DFT results

With r2SCAN, we obtain for YBO2Se in Cmc21 (at 300 K) a third-order force as a percentage of the second-order force for classical thermal displacements of 13. Calculations on MoFeNiRh in I-4m2 with r2SCAN yield a CIE L* of 83, a CIE 1976 a* coordinate of 1, a b* of -1 and a C* (CIELAB color) of 2. Calculations on TiV$_2$Pd$_9$ in #123 with r2SCAN with spin–orbit coupling yield a magneto-crystalline anisotropy energy density K$_{MCA}$ of -0.10 MJ/m³. With r2SCAN+rVV10, we obtain for CaPb$_4$Te$_5$ in #12 a ρ$_{calc}$ of 7.39 g/cm³, an E$_{compound}$ − E$_{competing}$ phases of 11 meV/atom and an atomization energy per atom of 3.48 eV/atom.